Calculated properties

According to PBE+D3(BJ), rocksalt calcium sulfide (Fm-3m, #225) has a conventional cell volume of 179.1 Å³ and a number of formula units Z of 4. According to optB88-vdW, orthorhombic RuTi3 (Immm, #71) has a unit cell volume (Z = 2) of 125.4 Å³. At the EAM (force field) level, tetragonal CoFeNi (I4mm, #107) shows a volume of the unit cell (Z = 2) of 67.22 Å³ and a volume per atom of 11.20 Å³. At the DFT-LDA level, Ti2AlC MAX phase (P63/mmc) shows a volume of the unit cell of 106.7 Å³, a number of atoms in the cell of 8 and a volume per atom of 13.33 Å³. According to GGA-PBEsol, La2Bi2O4TeSe (Pm) has a unit-cell volume (Z = 1) of 216.2 Å³. According to HSE06 hybrid DFT, 3R-silver aluminate has a unit-cell volume (hexagonal axes, Z = 3) of 132.4 Å³. According to r2SCAN meta-GGA, trigonal Co2Pt3Ti4 (P-3m1, #164) has a volume of the unit cell (9 atoms) of 133.7 Å³ and a volume per atom of 14.85 Å³. At the HSE06 hybrid DFT level, MgYSn2 (I4/mmm) shows a cell volume of 196.4 Å³ and a number of atoms in the cell of 8. At the r2SCAN meta-GGA level, monoclinic C2NbTiW2 (Pm, #6) shows a conventional cell volume of 77.20 Å³ and a number of formula units Z of 1. At the GGA-PBE level, cubic Ge5N8Si (F-43m, #216) shows a volume of the unit cell of 556.6 Å³ and a number of formula units Z of 4. At the r2SCAN+U level, monoclinic Ca3F12Na2V2 (C2/m, #12) shows a volume of the unit cell (Z = 2) of 521.4 Å³. At the GGA-PBE level, orthorhombic Cd2HgS2Se (Imm2, #44) shows a unit cell volume of 333.4 Å³, a number of atoms in the cell of 12 and a volume per atom of 27.78 Å³.